NbAu [Cmme, #67] was studied in LAK, where its conventional cell volume (Z = 4) equals 150.5 Å³.

Within DFT-LDA, Pb<sub>2</sub>Ge<sub>2</sub>S<sub>3</sub>Te<sub>3</sub> [Cm, #8] is found to have a conventional cell volume of 500.3 Å³, a number of atoms in the cell of 20 and a volume per atom of 25.01 Å³.